## monoclinic RbCO₃ (space group C2/c, #15)
r²SCAN results
∂Eg/∂p: 36.5 meV/GPa
calculated band-gap deformation potential dE_g/d ln V: -0.90 eV
calculated direct band gap deformation potential ∂Eg,dir/∂ln V: -0.90 eV
modulus of hydrostatic compression: 24.6 GPa